1. hexagonal Ta₂WCN₂ in P-6m2: PBEsol energy of formation -0.76 eV per atom